Within LDA, 1T-TiSe2 (P-3m1) is found to have a unit cell volume (3 atoms) of 60.29 Å³ and a volume per atom of 20.10 Å³.
Within PET-MAD-S 1.6 (machine-learned potential), HfTaV4 (R-3m) is found to have a unit cell volume (hexagonal axes, 36 atoms) of 562.4 Å³ and a volume per atom of 15.62 Å³.
double perovskite Cs2AgAsCl6 was studied in HSE06, where its unit cell volume (40 atoms) equals 1162 Å³.
SrMgIrGa (R3m) was studied in r2SCAN, where its unit cell volume (hexagonal axes) equals 283.8 Å³ and its number of atoms in the cell equals 12.
ScAlN2 (C2/m) was studied in PBEsol, where its unit cell volume equals 183.2 Å³ and its number of formula units Z equals 4.
Within PBEsol, YPd2Zn (P6_3/mmc) is found to have a unit cell volume of 144.3 Å³ and a number of formula units Z of 2.
Within r2SCAN, Rb2Ni3S4 (Fmmm) is found to have a unit cell volume of 804.2 Å³ and a number of formula units Z of 4.
LaY3Hf4O14 (R-3m) was studied in r2SCAN, where its unit cell volume (hexagonal axes) equals 872.2 Å³ and its number of formula units Z equals 3.
Within MACE-MPA-0 (machine-learned potential), GeSiO4 (Pmn2_1) is found to have a unit cell volume of 106.6 Å³ and a number of formula units Z of 2.
In3AlSb4 (R-3m) was studied in PET-OMat-S (machine-learned potential), where its unit cell volume (hexagonal axes) equals 665.4 Å³, its number of formula units Z equals 3 and its volume per atom equals 27.72 Å³.
Within PBEsol, BTl3Al3Sb7 (R3m) is found to have a unit cell volume (hexagonal axes) of 1285 Å³, a number of atoms in the cell of 42 and a volume per atom of 30.59 Å³.
Within PBE, SrPbTiSnSe6 (F-43m) is found to have a unit cell volume (Z = 4) of 1113 Å³ and a volume per atom of 27.83 Å³.
B2 ScAg (Pm-3m) was studied in LDA, where its unit cell volume (2 atoms) equals 36.99 Å³.
TiTa (Imma) was studied in PET-OMat-S (machine-learned potential), where its unit cell volume (Z = 4) equals 141.6 Å³ and its volume per atom equals 17.70 Å³.
antiperovskite La3AlN (Pm-3m) was studied in PBEsol, where its unit cell volume equals 127.4 Å³ and its number of formula units Z equals 1.
Within optB88-vdW, ordered Ga0.6Al0.4As0.4Sb0.6 (R3m) is found to have a unit cell volume (hexagonal axes) of 832.6 Å³ and a number of atoms in the cell of 30.
Zr2CuGe (P4/mmm) was studied in LDA, where its unit cell volume equals 67.80 Å³ and its number of formula units Z equals 1.
ordered Mg0.4Cd0.6Se0.2Te0.8 (Cm) was studied in PET-OMat-S (machine-learned potential), where its unit cell volume (20 atoms) equals 680.7 Å³.
Within r2SCAN, LuAg2 (I4/mmm) is found to have a unit cell volume of 120.6 Å³ and a number of formula units Z of 2.
Within r2SCAN+rVV10, SrCdI4 (Cmcm) is found to have a unit cell volume of 1045 Å³, a number of atoms in the cell of 24 and a volume per atom of 43.56 Å³.
KVB2O6 (Cm) was studied in r2SCAN, where its unit cell volume equals 258.4 Å³ and its number of formula units Z equals 2.
La2Rh4GaGe3 (P-4m2) was studied in r2SCAN, where its unit cell volume (10 atoms) equals 186.0 Å³.
Lu2S2Te (Immm) was studied in HSE06, where its unit cell volume equals 285.9 Å³ and its number of atoms in the cell equals 10.
Within r2SCAN, ordered Ga0.25Al0.75 (Pm-3m) is found to have a unit cell volume of 64.36 Å³ and a number of atoms in the cell of 4.
Within r2SCAN, TiRuRh2 (P4/mmm) is found to have a unit cell volume (4 atoms) of 55.80 Å³.
Within PBEsol, Ba4In2TeSe7 (P1) is found to have a unit cell volume of 439.0 Å³, a number of formula units Z of 1 and a volume per atom of 31.36 Å³.
Within r2SCAN+rVV10, C14H6Dy2K2O18 (P-1) is found to have a unit cell volume (Z = 1) of 477.1 Å³.
Within r2SCAN, CaRu3B2 (P6/mmm) is found to have a unit cell volume (Z = 1) of 79.14 Å³.
Within PET-OMAD-S (machine-learned potential), LaYO3 (P2_1/m) (remark: doubtful: it relaxed to a cell whose proportions differ from the given one's by over 8%) is found to have a unit cell volume (10 atoms) of 146.9 Å³.
Within PET-OMat-S (machine-learned potential), Zr2Nb2Si3 (C2/m) is found to have a unit cell volume of 254.3 Å³ and a number of atoms in the cell of 14.
Within SCAN, black orthorhombic CsPbI3 is found to have a unit cell volume (20 atoms) of 963.4 Å³ and a volume per atom of 48.17 Å³.
Zr8Si (I4/mmm) was studied in r2SCAN, where its unit cell volume equals 391.3 Å³ and its number of atoms in the cell equals 18.